Calculated properties

Calculations on Pt3Cd (Cmmm) with DFT-r2SCAN (remark: metallic, and in good metals electrons carry most of the heat) yield an electronic thermal conductivity by Wiedemann Franz at 300 K of 90 W/(m K), a bulk over shear modulus of 3.30, a longitudinal sound speed of 4.09 km/s, a transverse sound speed of 1.90 km/s, a mean sound speed of 2.14 km/s, a Debye temperature of 253 K and a minimum lattice thermal conductivity of 0.69 W/(m K).
Calculations on Ti2TaC2 (P-3m1) with DFT-PBEsol yield a magnetic moment of 0.00 μB per atom.
With BLYP, we obtain for PtNi4 (I4/m) a density of states within about 0.2 eV of the Fermi level of 1.462 states/eV per atom, a spin polarisation near the Fermi level of -74.19 % and a largest spin moment on one atom of 0.643 μB.
With HSE06, with r²SCAN's spin-orbit correction, we obtain for NbS2Cl2 (C2/m) a calculated band gap in the photodiode of 2.40 eV.
Calculations on NbPd2Ge3 (Pmc21) with DFT-r2SCAN yield a formation energy of -0.41 eV per atom.
With DFT-r2SCAN, we obtain for Ba3Pt7Cu2 (R-3m) an elastic constant (C11) of 195 GPa, an elastic constant (C12) of 97.2 GPa, an elastic constant (C13) of 86.2 GPa, an elastic constant (C33) of 191 GPa, an elastic constant (C44) of 43.0 GPa and an elastic constant (C14) of 3.9 GPa.
Calculations on Na2CoO2 (R-3m) with DFT-r2SCAN yield a density of 3.126 g/cm³, a mean distance to the nearest neighbour of 2.148 Å, a lattice constant a of 3.104 Å, a lattice constant c of 26.15 Å and a mean distance from the Co site to its 6 nearest neighbours of 2.103 Å.
With HSE06 with r²SCAN's spin-orbit shift, we obtain for monolayer ZrS3 stacked on monolayer WSeS a calculated lower sheet's gap of 1.90 eV and a calculated upper sheet's gap of 2.01 eV.